Calculated properties

## Cd2ZnWO6 in P21/c
r2SCAN results
conventional cell volume (20 atoms): 229.2 Å³